{"formula": "Sc3FeRu4", "sg": "P4/mmm", "xc": "r2SCAN", "mean Bader charge on scandium atoms [e]": 1.48, "mean Bader charge on iron atoms [e]": 0.50, "mean Bader charge on ruthenium atoms [e]": -1.23}
{"formula": "Ra2AtBrF2", "sg": "P4mm", "xc": "r2SCAN+rVV10", "electron effective mass [m_e]": 0.27}
{"formula": "film of LaZn(100) [Pm-3m] on Bi2TeO6(010) [Cmce]", "xc": "r2SCAN+rVV10", "remark": "this method failed a lab check: work of separation", "separation work [J/m2]": 3.54}
{"formula": "Ag3Sc2", "sg": "#139", "xc": "PBEsol", "lowest ω_opt(Γ) (< 0 if imaginary) [cm^-1]": 92.66}
{"formula": "antiperovskite AlEr3C(110)", "xc": "r2SCAN", "E_surf [J/m2]": 1.48}
{"formula": "Sn2AgYS4", "sg": "#10", "case": "+2% [001] uniaxial strain", "xc": "HSE06", "computed E_gap [eV]": 1.21}
{"formula": "Al3Zr12Sc", "sg": "#123", "xc": "r2SCAN", "maximum ρλ over the transport axes [×10⁻¹⁶ Ω m²]": 25.2}
{"formula": "Hf4InAlN2", "sg": "P-6m2", "xc": "r2SCAN", "Re(ε) at 633 nm": 4.2, "imaginary part of the dielectric constant at a wavelength of 633 nm": 19}